Computed values

- palmierite-type barium orthovanadate: r²SCAN unit cell volume (hexagonal axes) 619.6 Å³, number of formula units Z 3